Formula  Space group  Functional  Result
Ti4Ru5Al  P4/mmm  r²SCAN  absorption cross section per unit volume of a small sphere in water from 400 to 700 nm 6.5 μm²/μm³; absorption cross section per unit volume of a small sphere in water from 700 to 1350 nm 2.6 μm²/μm³
C2CaFeIr  Cm  r²SCAN  density of states at the Fermi level with spin-orbit coupling 0.23 per eV per atom; E_coh (SOC) 5.51 eV/atom
Na2SnF6  P42/mnm  r²SCAN  m_e* 0.71 m0
SrZrWO6  P312  DD-r2SCANH  calculated band gap 6.03 eV